Simulation summary

Calculations on TaWN2 (space group Pmmn, no. 59) with r2SCAN yield a magnetic moment of 0.00 μB/formula unit.